Computed values

According to rSCAN, Al4As3Sb [P-4m2] has a unit-cell volume of 195.2 Å³ and a number of formula units Z of 1.

At the GGA-PBEsol level, YRu$_{3}$Si$_{2}$ [P6/mmm, hexagonal] shows a unit cell volume of 94.31 Å³, a number of atoms in the cell of 6 and a volume per atom of 15.72 Å³.

According to r²SCAN+D3(BJ), CuPt-ordered GaAlAs$_{2}$ [R3m, rhombohedral] has a volume of the conventional unit cell (hexagonal axes) of 270.2 Å³ and a number of formula units Z of 3.

According to GFN1-xTB (tight binding), Ge$_{3}$C [P$\bar{4}$m2, tetragonal] has a cell volume V of 73.11 Å³, a number of atoms in the cell of 4 and a volume per atom of 18.28 Å³.

At the r²SCAN level, Ca2La3Ge3 [P63/mcm] shows a volume of the unit cell (16 atoms) of 469.8 Å³.

According to HSE06+D3, BeS [P-3m1] has a volume of the conventional unit cell of 63.08 Å³ and a number of formula units Z of 2.

At the r²SCAN level, Y$_{2}$TaO$_{5}$ [P$\bar{1}$, triclinic] shows a cell volume V of 628.3 Å³ and a number of formula units Z of 6.

According to LDA, CaSe$_{2}$ [C2/c, monoclinic] has a volume of the conventional unit cell (Z = 4) of 287.5 Å³ and a volume per atom of 23.96 Å³.